Zn3(AsO4)2 in C2/c was studied in r²SCAN, where its energy above the convex hull equals 0.0 meV per atom, its cohesive energy of the solid equals 4.05 eV/atom and its crystallographic density Dx equals 4.52 g cm⁻³. In the lab, Zn3(AsO4)2 (phase not stated) shows a density of 4.913 g/cm³ (288 K).